DFT results

According to HSE, a C_i^{0} center in C1 Co1 La1 (space group P42/mmc, No. 131) (24-atom cell, from the pure elements) (remark: doubtful: it includes the strain energy of another functional's geometry) has an E_f of 0.33 eV. At the GGA-PBEsol level, a V_Zn^{0} center (14-fold site) in Ga1 Pd4 Sn1 Zn2 (space group P4/mmm, No. 123) (32-atom cell, from the pure elements) shows an E_f of 0.72 eV. At the AM05 level, a Ca_Pt^{0} center in Ca2 N1 Ni1 Pt1 (space group P4/mmm, No. 123) (30-atom cell, from the pure elements) (remark: doubtful: it includes the strain energy of another functional's geometry) shows an E_f of 1.90 eV. At the HSE level, a V_Zn^{0} center in Ag2 Ba1 Sr1 Zn2 (space group P-3m1, No. 164) (24-atom cell, from the pure elements) (remark: doubtful: it includes the strain energy of another functional's geometry) shows an E_f of 0.43 eV. At the r²SCAN+rVV10 level, a V_Te^{0} center in Bi2 Sr5 Te2 (space group R3, No. 146) (Te-rich) shows an E_f of 4.55 eV. At the LAK level, a neutral Li interstitial in TiPtS2Se2 (space group Pm) (24-atom cell, from the pure elements) (remark: doubtful: it includes the strain energy of another functional's geometry) shows an E_f of -1.23 eV. At the r²SCAN level, a V_Cu^{0} center in Cu4 Sc1 Y3 (space group P4/mmm, No. 123) (site 2h at 0.5 0.5 0.13, Cu-rich) shows an E_f of 1.02 eV. According to r²SCAN+D3(BJ), a V_Se^{0} center (site 3 of 3) in ordered MoS0.5Se1.5 (space group P3m1, No. 156) (24-atom cell, from the pure elements) has an E_f of 3.17 eV. At the PET-OMat-S (machine-learned potential) level, a Mo_W^{0} center (site 3 of 3) in Mo1 Ta1 W6 (space group P4/mmm, No. 123) (32-atom cell, from the pure elements) shows an E_f of -0.06 eV. According to rVV10, a V_Te^{0} center (site 1 of 3) in Ga2 In2 Se1 Te3 (space group P3m1, No. 156) (32-atom cell, from the pure elements) has an E_f of 1.64 eV. At the DFT-LDA level, a V_In^{0} center (site 2 of 7) in Ga1 In7 S4 Se4 (space group P1, No. 1) (32-atom cell, from the pure elements) (remark: doubtful: it includes the strain energy of another functional's geometry) shows an E_f of 2.62 eV. At the r²SCAN level, a V_O^{0} center in As1 O5 Ta1 (space group Pca21, No. 29) (O-rich) shows an E_f of 2.28 eV.